DFT results

Co₈Ag (I4/mmm) by PET-OMat-S (machine-learned potential) → cell volume 209.5 Å³, number of atoms in the cell 18